Calculated properties

When La2 Pt2 Sc1 Zr1 (Ibam, #72) is calculated with DFT (r2SCAN), the interband ε2 (0.5 eV) is 53, the interband ε2 (0.75 eV) is 21, the interband ε2 (1 eV) is 13, the interband ε2 (1.25 eV) is 18, the interband ε2 (1.5 eV) is 20 and the interband ε2 (2 eV) is 18.

When Si on Se's site in Mg4ZnSe5 (R3m) is calculated with r²SCAN+rVV10, against HSE06's band edges, the defect's donor level, below the conduction-band bottom is 1.80 eV, the defect's acceptor level, above the valence-band top is 2.18 eV and the defect's deepest level, from the nearer band edge is 1.25 eV.

When Al1 Ir1 O4 (I4_1md, #109) (uniaxial strain ε = +1% along [110]) is calculated with DFT (r2SCAN), the volume is 9.8 Å³/atom.

We ran DFT (r2SCAN) on MgGa2C2 (P-3m1) and found that its volume is 11.9 Å³/atom.

When CsMgP (P4/nmm) is calculated with SCAN+rVV10, the volume is 28.5 Å³/atom.

When Cu2HgSiSe4 (Pmn21) is calculated with DFT (r2SCAN), the energy above hull is 0.0 meV/atom, the cohesive energy is 3.23 eV/atom, the density is 6.19 g/cm³ and the formation energy with spin-orbit coupling is -0.354 eV/atom. Experiment gives it a density of 6.248 g/cm³ (wurtz-stannite, 300 K, X-ray).

We ran r²SCAN with HSE06 band edges on a-HfSiO4 with a crystalline HfTiN2 metal gate, interfacial oxygen 4.5 nm⁻² (remark: a learned potential made the glass; doubtful) and found that its hole barrier is 3.915 eV.

When Ga1 O6 Pb1 Te1 (P-31c, #163) is calculated with DFT (r2SCAN), the energy of formation is -1.37 eV/atom.

When Tm2CuB4O10 (P21/c) is calculated with r²SCAN+U, the electrons per atom (filled shells, Tm 5d) is 1.2, the band centre from the valence band top (filled shells, Tm 5d) is -3.44 eV, the electrons per atom (filled shells, Cu 3d) is 9.2, the band centre from the valence band top (filled shells, Cu 3d) is -3.43 eV, the electrons per atom (filled shells, B 2p) is 1.0 and the band centre from the valence band top (filled shells, B 2p) is -5.80 eV.

We ran rev-vdW-DF2 on 1T-titanium diselenide and found that its net moment is 0.00 μB/atom.

We ran r²SCAN shifted to the HSE06 gap on Ba2 Gd1 O6 Pa1 (Fm-3m, #225) and found that its refractive index at long wavelengths is 1.93, its electronic permittivity is 3.72, its refractive index at 589 nm is 1.96, its Abbe number is 45, its onset of direct absorption at 1 per μm is 6.08 eV and its calculated onset above band gap is 0.82 eV.

When Ag1 Ge1 Nb1 O5 (C2/c, #15) is calculated with DFT (r2SCAN), the distance to the next valence band is 0.06 eV.

When H4 Na3 Pt1 (Cmcm, #63) is calculated with DFT (r2SCAN), the volume is 14.2 Å³/atom.

When Ti2WO6 (Pmn21) is calculated with r²SCAN+U, the density is 5.34 g/cm³ and the energy above competing phases is 153 meV/atom.

When Ag1 Ti1 Zn4 (P6/mmm, #191) is calculated with DFT (r2SCAN), the field gradient Vzz (Zn) is 5.76 ×10²¹ V/m², the field gradient's asymmetry (Zn) is 0.00, the quadrupole coupling size (Zn) is 17.0 MHz and the highest NQR line (Zn) is 5.10 MHz.

We ran DFT (r2SCAN) on Sr6Ga5N (R-3c) and found that its shear modulus is 25.0 GPa, its Young's modulus is 61.6 GPa, its Poisson ratio is 0.23, its density is 4.45 g/cm³, its hydrostatic bulk modulus is 38.4 GPa and its universal anisotropy index is 0.27. Measurements on it find a density of 4.4 g/cm³ (trigonal, X-ray density).

When Br1 Ce1 I2 (P2_1/m, #11) is calculated with r²SCAN+U, the electrons per atom (filled shells, Ce 5d) is 1.7, the electrons per atom (filled shells, Ce 4f) is 1.2, the band centre from the valence band top (filled shells, Ce 4f) is -0.38 eV, the electrons per atom (filled shells, I 5p) is 5.3, the band centre from the valence band top (filled shells, I 5p) is -1.58 eV and the electrons per atom (filled shells, Br 4p) is 5.3.

We ran DFT (r2SCAN) on KV5S8 (Cm) and found that its energy of formation is -1.30 eV/atom.

When Ag1 Al2 Au7 (I4/mmm, #139) is calculated with DFT (r2SCAN), the states at Fermi level with spin-orbit coupling is 0.29 per eV per atom.

We ran r²SCAN with HSE06 band edges on a Zr dopant on an Y site in scheelite-type yttrium orthovanadate (remark: further charges may be stable) and found that its unpaired electrons (charge +1) is 0.00 and its unpaired electrons (charge 0) is 1.

When orthorhombic copper germanium selenide (ε_biax = +1% in the (010) plane) is calculated with DFT (r2SCAN) (remark: without LO-TO splitting), the top optical phonon is 267 cm-1.

We ran DFT (r2SCAN) on ordered Si0.5Sn0.5O2 (P2_1/c, #14) and found that its volume is 9.8 Å³/atom.

When N substituting for S (site 2 of 4) in Zr2TiSnS8 (P2/m) (1 in 16) is calculated with rVV10, the substitution energy is 1.74 eV.

We ran DFT (r2SCAN) on Au2 F8 Zn1 (P2_1/c, #14) and found that its rms displacement at 298 K (Zn, a) is 0.102 Å, its rms displacement at 298 K (Zn, b) is 0.129 Å, its rms displacement at 298 K (Zn, c) is 0.104 Å, its rms displacement at 298 K (Au, a) is 0.104 Å, its rms displacement at 298 K (Au, b) is 0.113 Å and its rms displacement at 298 K (Au, c) is 0.104 Å.